Calculated properties

MACE-MPA-0 (machine-learned potential) run on In₃Al₃PSb₅ (No. 156) finished: lowest zone-center optical phonon frequency (negative if imaginary) = 25.87 cm^-1
r2SCAN with spin–orbit coupling run on Cd₂As₃I (No. 15) (remark: The undoped crystal's own electrons and holes change the coefficient by 10 μV/K or more up to 10¹⁸ per cm³ at 900 K, and the second set's often at heavier doping and lower temperature too. Those values hang on the gap, and on giving electrons and holes the same relaxation time. r2SCAN usually makes a gap too narrow. HSE06 gives these bands a gap of 1.44 eV) finished: largest principal value of the undoped σ/τ tensor at 600 K = 0.00018 ×10¹⁸ per Ω m s, largest principal value of the undoped σ/τ tensor at 900 K = 0.014 ×10¹⁸ per Ω m s, σ_2/τ (undoped, 600 K) = 0.00013 ×10¹⁸ per Ω m s, σ_2/τ (undoped, 900 K) = 0.0097 ×10¹⁸ per Ω m s, σ_3/τ (undoped, 600 K) = 8.3e-05 ×10¹⁸ per Ω m s, σ_3/τ (undoped, 900 K) = 0.0067 ×10¹⁸ per Ω m s